Cs₂In₂Sb₂O₇ (P-3m1, no. 164) / r2SCAN+rVV10 / density: 4.70 g/cm³ / energy above competing phases: 107 meV/atom / cohesive energy: 4.15 eV/atom
Ti6CuAl (P-6m2) / PBE / density: 4.82 g/cm³ / energy above competing phases: 68 meV/atom / cohesive energy: 4.95 eV/atom / states at Fermi level: 1.42 per eV per atom
BeZnS₂ (P3m1, no. 156), +1% uniaxial strain parallel to [0001] / PBEsol / lowest optical phonon at the zone centre (negative if imaginary): 108.6 cm⁻¹ / mean lattice thermal conductivity at 300 K: 30.96 W/(m K) / lattice thermal conductivity across the c axis at 300 K: 33.40 W/(m K) / lattice thermal conductivity along the c axis at 300 K: 26.09 W/(m K) / mean lattice thermal conductivity at 300 K with a single isotope of each element: 33.36 W/(m K)
orthorhombic Sc₂Mo₃O₁₂ / HSE06 / calculated band gap: 5.14 eV
EuCoIrAs₂ (I-4m2, no. 119) / r2SCAN / bulk modulus: 76 GPa
TiCuSn (P63/mmc) / r2SCAN / shear modulus: 65 GPa / Young's modulus: 165 GPa
Li₂AlBS₄ (I-4, no. 82), wavelength: 1064 / at 1064 nm, r2SCAN carried to HSE06's gap by Miller's rule / phase-matched effective d at 1064 nm in the best direction: 0.00 pm/V / phase-matched d²/n³ at 1064 nm: 0.00 pm²/V² / powder's d at 1064 nm: 3.83 pm/V / largest d for like polarisations at 1064 nm: 5.23 pm/V
ScAu₂Mg (Fm-3m, no. 225) / PET-OMAD-S (machine-learned potential) (remark: without LO-TO splitting) / highest zone-center phonon: 251 cm⁻¹
SrPdF4 (I4/mcm) / PBE / formation energy: -2.57 eV per atom
CmWO₃N (P1, no. 1) / r2SCAN+rVV10 / volume: 13.2 Å³ per atom
RbSc₅Te₈ (C2/m, no. 12) / Boltzmann equation in r2SCAN+rVV10 / mean lattice thermal conductivity at 300 K by the Boltzmann equation in r2SCAN: 1.06 W/(m K)
β-SiC, +4.5% biaxial strain in (110), no Poisson relaxation / GLLB-SC / electron effective mass: 0.31 electron masses; vs experiment: unstrained SiC (zincblende, F-43m): electron mass 0.31 m_e
In₂GaNSb₂ (I-4m2, no. 119), (100) face, t_film = 6.1 Å / PBE+D3 (remark: doubtful: it includes the strain energy of another functional's geometry) / surface energy: 0.59 J/m²
Hg₂UO₄ (Cmmm, no. 65) / r2SCAN+rVV10 / magnetic moment: 0.00 μB per atom
KNaB₂O₄ (Pmn2₁, no. 31) / HSE06 / calculated least direct gap: 5.79 eV / density: 2.20 g/cm³ / energy above competing phases: 38 meV/atom
NaLaCu₂As₂ (Pnnm, no. 58) / r2SCAN / volume: 20.8 Å³ per atom